## Mg6Cu16Si7 (magnesium copper silicide) [#225]
r²SCAN results
mean phonon frequency (Mg): 212 cm-1
mean phonon frequency (Cu): 154 cm-1
mean phonon frequency (Si): 289 cm-1

## Tb2Te4O11 [#15]
r²SCAN results
mean phonon frequency (Tb): 135 cm-1
mean phonon frequency (Te): 185 cm-1
mean phonon frequency (O): 414 cm-1